Simulation summary

monoclinic MoO2 [P21/c]; r2SCAN meta-GGA; conventional cell volume (Z = 4): 131.4 Å³
ordered Si0.5Ge0.5 [P-3m1, trigonal]; DFT (PBE); conventional cell volume: 88.13 Å³; number of atoms in the cell: 4
Ga6PAs5 [C222, orthorhombic]; r2SCAN meta-GGA; conventional cell volume (24 atoms): 535.3 Å³
Na2CsSbSe4 [I-42m, tetragonal]; vdW-DF-cx; conventional cell volume: 528.4 Å³; number of atoms in the cell: 16; volume per atom: 33.02 Å³
Zr4GeTa2O14 [C2/c, monoclinic]; r2SCAN meta-GGA; conventional cell volume (84 atoms): 1022 Å³
Sc3GaN4 [Cmmm]; r2SCAN meta-GGA; conventional cell volume (16 atoms): 176.2 Å³
PbLa2SrO6 [R-3, rhombohedral]; r2SCAN meta-GGA; conventional cell volume (hexagonal axes, 30 atoms): 501.4 Å³; volume per atom: 16.71 Å³
InAuS2 [R-3m, rhombohedral]; r2SCAN meta-GGA; conventional cell volume (hexagonal axes): 235.4 Å³; number of atoms in the cell: 12; volume per atom: 19.62 Å³
LiCuO2 [C2/m]; r²SCAN+U+rVV10; conventional cell volume: 72.72 Å³; number of formula units Z: 2
NbSiC2 [R3m]; PET-OMAD-S (machine-learned potential); conventional cell volume (hexagonal axes, 12 atoms): 146.0 Å³; volume per atom: 12.16 Å³
Cd12S10TeSe [P1]; PET-MAD-S 1.6 (machine-learned potential); conventional cell volume (24 atoms): 632.0 Å³; volume per atom: 26.33 Å³
Ag5Ti2 [I4/mmm, tetragonal]; MS-B86bl; conventional cell volume: 240.4 Å³; number of atoms in the cell: 14
Pd3Te2 [Cmcm]; r2SCAN meta-GGA; conventional cell volume (20 atoms): 396.6 Å³
L10 titanium aluminide; DFT-LDA; conventional cell volume (2 atoms): 30.64 Å³
BaRhBi2 [Cmcm]; r2SCAN meta-GGA; conventional cell volume: 482.7 Å³; number of formula units Z: 4; volume per atom: 30.17 Å³
Zn2Mg2S3Te [R3m, rhombohedral]; TM (remark: doubtful: the cell isn't fully relaxed); conventional cell volume (hexagonal axes): 553.0 Å³; number of formula units Z: 3; volume per atom: 23.04 Å³
Fe4ScY [F-43m, cubic]; DFT (PBEsol); conventional cell volume (Z = 4): 340.7 Å³; volume per atom: 14.20 Å³
orthoferrite YbFeO3 [Pnma]; r²SCAN+U; conventional cell volume: 220.8 Å³; number of formula units Z: 4
Ge3Te2S [P3m1]; DFT (PBE); conventional cell volume: 153.8 Å³; number of formula units Z: 1
Ca2CmSbO6 [Pc, monoclinic]; r2SCAN meta-GGA; conventional cell volume (20 atoms): 267.4 Å³; volume per atom: 13.37 Å³
PdNiTi4 [P4/mmm, tetragonal]; EAM (force field) (remark: doubtful: it relaxed to a cell whose proportions differ from the given one's by over 8%); conventional cell volume: 97.42 Å³; number of formula units Z: 1
CaRhNiSi2 [I-4m2]; SOGGA; conventional cell volume: 154.6 Å³; number of atoms in the cell: 10; volume per atom: 15.46 Å³
Ni2LaC4 [I41/amd, tetragonal]; DFT (PBEsol); conventional cell volume (28 atoms): 306.3 Å³
Mn9Nb2Ge8 [Pnma, orthorhombic]; r2SCAN meta-GGA; conventional cell volume: 1113 Å³; number of atoms in the cell: 76